Cs3MoNaO8W (P3m1, No. 156) | GGA-PBEsol | average high-frequency dielectric constant: 2.901 | n_avg (long-wavelength limit, mean over directions): 1.703 | birefringence Δn (ne − no): 0.040
RhSbSe (P213, No. 198), point defect H(i), in the growth that favours it most | r²SCAN with HSE06 band edges | ΔEf(q = +1) with the Fermi energy at the VBM: 0.69 eV | ΔEf(q = 0) with the Fermi energy at the VBM: 1.83 eV | ΔEf(q = -1) with the Fermi energy at the VBM: 3.08 eV
skutterudite P3Rh | r2SCAN meta-GGA | Rh 4d partial density of states at the Fermi level per eV per Rh atom: 0.073 | P 3p partial density of states at the Fermi level per eV per P atom: 0.022
BeBiRbS3 (P21/m, No. 11) | r²SCAN+rVV10 | density of states effective mass for electrons: 1.2 m0 | Nc at 300 K: 3.4e+19 cm^-3 | energy of the next conduction band above the lowest one: 0.91 eV | hole effective mass: 1.5 m0 | hole DOS effective mass: 4.6 m0 | valence band effective density of states Nv at 300 K: 2.5e+20 cm^-3
La2Rh5Zn2Sn (P4/mbm) | r2SCAN meta-GGA | magnitude of CQ(Zn): 18.2 MHz | highest-frequency Zn NQR line: 5.29 MHz | tin electric field gradient (Vzz): 4.42 ×10²¹ V/m² | Sn-site field-gradient asymmetry parameter: 0.00
B4K6Nb3O24Ta3 (Pmc21, No. 26) | r2SCAN meta-GGA | ρ_calc: 4.68 g/cm^3 | energy above the convex hull of competing phases: 0 meV atom⁻¹ | crystal binding energy relative to isolated atoms: 6.34 eV per atom
spinel Mn2O4Zn, (110) face, terminated by half a layer of Zn over 2 O | r²SCAN+U | magnetic moment within the atomic spheres of the uppermost Mn atoms: 3.31 μB
Rb2S4SrTh (P2/m, No. 10), point defect Ho(Th) | r²SCAN+rVV10 with HSE06 band edges (remark: 4f levels left out) | charge-state transition level (0/-) referenced to the VBM: 0.89 eV | charge-state transition level (0/-) under the CBM: 2.32 eV
BiInO3/KTaO3 interface (substrate: LaScO3(001)) | a dielectric-dependent hybrid + spin-orbit coupling (remark: this method failed a lab check: barrier for electrons) | conduction band offset of the second layer with respect to the first layer: -0.484 eV
Ni(ClO3)2 (P21/c), temperature: 300 | HSE06 hybrid DFT (remark: without scattering by spins) | phonon thermal conductivity in the direction of highest conductivity at 300 K from HSE06 Boltzmann transport calculations: 3.02 W/mK | average isotopically pure lattice thermal conductivity at 300 K (BTE, HSE06): 2.31 W/mK | lattice thermal conductivity κa at 300 K (Boltzmann transport, HSE06 hybrid functional): 3.00 W/mK | lattice contribution to the thermal conductivity along b at 300 K (Boltzmann transport, HSE06 hybrid functional): 1.53 W/mK | κL,c (300 K, BTE, HSE06): 2.37 W/mK
ZnO (000-1) with a Pd5B2 overlayer | r2SCAN meta-GGA | interfacial energy γ: 1.19 J m⁻²
K3La2O6Y (C2/m, No. 12) | r²SCAN shifted to the HSE06 gap | refractive index n for 589 nm light polarised normal to (001): 1.79 | real part of the refractive index for E ∥ a at 589 nm: 1.88 | refractive index nb at 589 nm: 1.89
B6O18RhSr6Y (R-3, No. 148) | r2SCAN meta-GGA | one-dimensional rms displacement of Sr atoms at 298 K: 0.084 angstrom | one-dimensional rms displacement of Y atoms at 298 K: 0.074 angstrom | one-dimensional rms displacement of Rh atoms at 298 K: 0.062 angstrom | one-dimensional rms displacement of B atoms at 298 K: 0.076 angstrom | one-dimensional rms displacement of O atoms at 298 K: 0.091 angstrom
IrRh2Y3 (P4/mmm, No. 123) | r2SCAN meta-GGA | real dielectric function ε1(633 nm): -6.5 | imaginary part of the relative permittivity at 633 nm: 9.5
B6Hf2W (P6/mmm, No. 191) | r2SCAN meta-GGA | W-projected spin moment magnitude from a calculation with spin-orbit coupling: 0.30 μB | spin contribution to the total magnetic moment with SOC: 0.47 μB per formula unit
Ag2AuPS4 (Fmm2, No. 42), conduction electrons | r²SCAN + spin-orbit coupling | (S²σ/τ)_max at T = 300 K subject to abs(S) ≥ 100 μV/K: 2.8 ×10¹⁰ W/(m K² s) | (S²σ/τ)_max at T = 600 K subject to abs(S) ≥ 100 μV/K: 31 ×10¹⁰ W/(m K² s)